Calculated properties

Pd3Ag2O8 (C2/m)
functional: r²SCAN
principal EFG component Vzz at the Ag site: -7.52 ×10²¹ V/m²
asymmetry parameter of the electric field gradient at Ag: 0.03

Pt9Hf2Sc (P4/mmm)
functional: r²SCAN
principal EFG component Vzz at the Sc site: 0.28 ×10²¹ V/m²
asymmetry parameter of the electric field gradient at Sc: 0.00
magnitude of e²qQ/h at the Sc site: 1.47 MHz
highest nuclear quadrupole resonance frequency of scandium: 0.315 MHz
asymmetry parameter of the electric field gradient at Hf: 0.00

TlAu2Cs2 (C2/c)
functional: r²SCAN
principal EFG component Vzz at the Cs site: -9.14 ×10²¹ V/m²
asymmetry parameter of the electric field gradient at Cs: 0.93
magnitude of e²qQ/h at the Cs site: 0.758 MHz
highest nuclear quadrupole resonance frequency of cesium: 0.147 MHz
principal EFG component Vzz at the Tl site: 8.72 ×10²¹ V/m²
asymmetry parameter of the electric field gradient at Tl: 0.75

SnIn2Te4 (P-42m)
functional: r2SCAN+rVV10
principal EFG component Vzz at the Te site: -27.3 ×10²¹ V/m²
asymmetry parameter of the electric field gradient at Te: 0.40

Sn2InSb3 (I4/mmm)
functional: r2SCAN+rVV10
principal EFG component Vzz at the In site: 0.21 ×10²¹ V/m²
asymmetry parameter of the electric field gradient at In: 0.00
magnitude of e²qQ/h at the In site: 3.89 MHz
highest nuclear quadrupole resonance frequency of indium: 0.648 MHz

ordered Ba0.5Sr0.5Cu5 (Pmmm)
functional: r²SCAN
principal EFG component Vzz at the Ba site: 14.5 ×10²¹ V/m²
asymmetry parameter of the electric field gradient at Ba: 0.02
magnitude of e²qQ/h at the Ba site: 82.8 MHz
highest nuclear quadrupole resonance frequency of barium: 41.4 MHz
principal EFG component Vzz at the Sr site: 7.59 ×10²¹ V/m²
asymmetry parameter of the electric field gradient at Sr: 0.03

Rh5RuB4 (C2/m)
functional: r²SCAN
principal EFG component Vzz at the Ru site: -8.98 ×10²¹ V/m²
asymmetry parameter of the electric field gradient at Ru: 0.06
magnitude of e²qQ/h at the Ru site: 99.9 MHz
highest nuclear quadrupole resonance frequency of ruthenium: 30.0 MHz

VHfNaSe4 (Cm)
functional: r2SCAN+rVV10
principal EFG component Vzz at the Na site: -0.56 ×10²¹ V/m²
asymmetry parameter of the electric field gradient at Na: 0.39
magnitude of e²qQ/h at the Na site: 1.40 MHz
highest nuclear quadrupole resonance frequency of sodium: 0.717 MHz
principal EFG component Vzz at the Hf site: -4.87 ×10²¹ V/m²
asymmetry parameter of the electric field gradient at Hf: 0.41

MnNi6Cu5 (P2/m)
functional: r²SCAN
principal EFG component Vzz at the Mn site: -1.09 ×10²¹ V/m²
asymmetry parameter of the electric field gradient at Mn: 0.25
magnitude of e²qQ/h at the Mn site: 8.72 MHz
highest nuclear quadrupole resonance frequency of manganese: 2.58 MHz

Y4NiPd3 (Pmm2)
functional: r²SCAN
principal EFG component Vzz at the Ni site: -3.29 ×10²¹ V/m²
asymmetry parameter of the electric field gradient at Ni: 0.31
magnitude of e²qQ/h at the Ni site: 12.9 MHz
highest nuclear quadrupole resonance frequency of nickel: 6.54 MHz

C11H18EuI2N4O3 (P-1)
functional: r2SCAN+rVV10
principal EFG component Vzz at the Eu site: -12.0 ×10²¹ V/m²
asymmetry parameter of the electric field gradient at Eu: 0.72
magnitude of e²qQ/h at the Eu site: 262 MHz
highest nuclear quadrupole resonance frequency of europium: 72.6 MHz

CaZnTe2O6 (C2/c)
functional: r2SCAN+rVV10
principal EFG component Vzz at the Ca site: -2.69 ×10²¹ V/m²
asymmetry parameter of the electric field gradient at Ca: 0.32
magnitude of e²qQ/h at the Ca site: 2.66 MHz
highest nuclear quadrupole resonance frequency of calcium: 0.564 MHz
principal EFG component Vzz at the Zn site: -5.39 ×10²¹ V/m²
asymmetry parameter of the electric field gradient at Zn: 0.33

AlCu2MgLa (I-4m2)
functional: r²SCAN
principal EFG component Vzz at the La site: 6.31 ×10²¹ V/m²
asymmetry parameter of the electric field gradient at La: 0.00
magnitude of e²qQ/h at the La site: 31.4 MHz
highest nuclear quadrupole resonance frequency of lanthanum: 6.74 MHz
principal EFG component Vzz at the Mg site: -0.07 ×10²¹ V/m²
asymmetry parameter of the electric field gradient at Mg: 0.00

Ag2Ni3Ba (P6/mmm)
functional: r²SCAN
principal EFG component Vzz at the Ba site: 7.71 ×10²¹ V/m²
asymmetry parameter of the electric field gradient at Ba: 0.00
magnitude of e²qQ/h at the Ba site: 44.0 MHz
highest nuclear quadrupole resonance frequency of barium: 22.0 MHz
principal EFG component Vzz at the Ni site: 1.60 ×10²¹ V/m²
asymmetry parameter of the electric field gradient at Ni: 0.59

GdO2H2Br (P2_1/m)
functional: r2SCAN+rVV10
principal EFG component Vzz at the Gd site: 15.8 ×10²¹ V/m²
asymmetry parameter of the electric field gradient at Gd: 0.11
magnitude of e²qQ/h at the Gd site: 486 MHz
highest nuclear quadrupole resonance frequency of gadolinium: 244 MHz
principal EFG component Vzz at the Br site: 8.47 ×10²¹ V/m²
asymmetry parameter of the electric field gradient at Br: 0.78

Pd5Ag2Au5 (C2/m)
functional: r²SCAN
principal EFG component Vzz at the Ag site: 0.50 ×10²¹ V/m²
asymmetry parameter of the electric field gradient at Ag: 0.22

NpI2Br2 (P2/m)
functional: r2SCAN+rVV10
principal EFG component Vzz at the I site: 20.6 ×10²¹ V/m²
asymmetry parameter of the electric field gradient at I: 0.19
magnitude of e²qQ/h at the I site: 343 MHz
highest nuclear quadrupole resonance frequency of iodine: 102 MHz
principal EFG component Vzz at the Br site: -13.1 ×10²¹ V/m²
asymmetry parameter of the electric field gradient at Br: 0.43

InY2CaO (P4/mmm)
functional: r²SCAN
principal EFG component Vzz at the Ca site: -1.36 ×10²¹ V/m²
asymmetry parameter of the electric field gradient at Ca: 0.00
magnitude of e²qQ/h at the Ca site: 1.34 MHz
highest nuclear quadrupole resonance frequency of calcium: 0.286 MHz
principal EFG component Vzz at the Y site: 4.43 ×10²¹ V/m²
asymmetry parameter of the electric field gradient at Y: 0.89

ZrU2Rb3Se6 (C2/m)
functional: r2SCAN+rVV10
principal EFG component Vzz at the Zr site: -4.32 ×10²¹ V/m²
asymmetry parameter of the electric field gradient at Zr: 0.03
magnitude of e²qQ/h at the Zr site: 18.4 MHz
highest nuclear quadrupole resonance frequency of zirconium: 5.51 MHz

AlTi2Si2 (P4/mbm)
functional: r²SCAN
principal EFG component Vzz at the Ti site: 2.88 ×10²¹ V/m²
asymmetry parameter of the electric field gradient at Ti: 0.09
magnitude of e²qQ/h at the Ti site: 17.2 MHz
highest nuclear quadrupole resonance frequency of titanium: 3.69 MHz
principal EFG component Vzz at the Al site: -0.01 ×10²¹ V/m²
principal EFG component Vzz at the Si site: -2.51 ×10²¹ V/m²

SrRh6B4 (P6/mmm)
functional: r²SCAN
principal EFG component Vzz at the Sr site: 9.05 ×10²¹ V/m²
asymmetry parameter of the electric field gradient at Sr: 0.00
magnitude of e²qQ/h at the Sr site: 66.7 MHz
highest nuclear quadrupole resonance frequency of strontium: 11.1 MHz
principal EFG component Vzz at the Rh site: 3.63 ×10²¹ V/m²
asymmetry parameter of the electric field gradient at Rh: 0.61

WZnO4 (P2_1/c)
functional: r²SCAN
principal EFG component Vzz at the Zn site: -5.00 ×10²¹ V/m²
asymmetry parameter of the electric field gradient at Zn: 0.78
magnitude of e²qQ/h at the Zn site: 14.7 MHz
highest nuclear quadrupole resonance frequency of zinc: 4.05 MHz
principal EFG component Vzz at the W site: -44.0 ×10²¹ V/m²
asymmetry parameter of the electric field gradient at W: 0.36

K3AgS4C4N4 (P2_1/c)
functional: r²SCAN
principal EFG component Vzz at the Ag site: 1.72 ×10²¹ V/m²
asymmetry parameter of the electric field gradient at Ag: 0.95

Zn5CuPd6 (Cmmm)
functional: r²SCAN
principal EFG component Vzz at the Cu site: -1.08 ×10²¹ V/m²
asymmetry parameter of the electric field gradient at Cu: 0.16
magnitude of e²qQ/h at the Cu site: 5.72 MHz
highest nuclear quadrupole resonance frequency of copper: 2.87 MHz

CuHf2As3 (P-4m2)
functional: r²SCAN
principal EFG component Vzz at the Hf site: 9.07 ×10²¹ V/m²
asymmetry parameter of the electric field gradient at Hf: 0.38
magnitude of e²qQ/h at the Hf site: 739 MHz
highest nuclear quadrupole resonance frequency of hafnium: 156 MHz
principal EFG component Vzz at the Cu site: 5.16 ×10²¹ V/m²
asymmetry parameter of the electric field gradient at Cu: 0.00

Ni3B7O13I (F-43c)
functional: r2SCAN+U
principal EFG component Vzz at the Ni site: 11.4 ×10²¹ V/m²
asymmetry parameter of the electric field gradient at Ni: 0.00
magnitude of e²qQ/h at the Ni site: 44.8 MHz
highest nuclear quadrupole resonance frequency of nickel: 22.4 MHz
principal EFG component Vzz at the I site: -1.25 ×10²¹ V/m²
asymmetry parameter of the electric field gradient at I: 0.00

Sc4YLa3O12 (Pm)
functional: r²SCAN
principal EFG component Vzz at the Y site: -8.48 ×10²¹ V/m²
asymmetry parameter of the electric field gradient at Y: 0.55

CaAg6Sn2 (P4/mmm)
functional: r²SCAN
principal EFG component Vzz at the Ca site: 0.59 ×10²¹ V/m²
asymmetry parameter of the electric field gradient at Ca: 0.00
magnitude of e²qQ/h at the Ca site: 0.583 MHz
highest nuclear quadrupole resonance frequency of calcium: 0.125 MHz
principal EFG component Vzz at the Sn site: 9.82 ×10²¹ V/m²
asymmetry parameter of the electric field gradient at Sn: 0.00

CdS6I2 (C2/m)
functional: r2SCAN+rVV10
principal EFG component Vzz at the Cd site: 3.75 ×10²¹ V/m²
asymmetry parameter of the electric field gradient at Cd: 0.22
principal EFG component Vzz at the I site: -23.6 ×10²¹ V/m²
asymmetry parameter of the electric field gradient at I: 0.38
magnitude of e²qQ/h at the I site: 392 MHz
highest nuclear quadrupole resonance frequency of iodine: 114 MHz

TiCu2Li2S4 (I-42m)
functional: r²SCAN
principal EFG component Vzz at the S site: 4.26 ×10²¹ V/m²
asymmetry parameter of the electric field gradient at S: 0.61
magnitude of e²qQ/h at the S site: 7.15 MHz
highest nuclear quadrupole resonance frequency of sulfur: 3.79 MHz

C24H32N8O6S2 (P-1)
functional: r2SCAN+rVV10
principal EFG component Vzz at the S site: 2.37 ×10²¹ V/m²
asymmetry parameter of the electric field gradient at S: 0.81
magnitude of e²qQ/h at the S site: 3.97 MHz
highest nuclear quadrupole resonance frequency of sulfur: 2.20 MHz

AgPd8Fe2 (C2/m)
functional: r²SCAN
principal EFG component Vzz at the Fe site: -1.78 ×10²¹ V/m²
asymmetry parameter of the electric field gradient at Fe: 0.06
principal EFG component Vzz at the Ag site: -1.38 ×10²¹ V/m²
asymmetry parameter of the electric field gradient at Ag: 0.46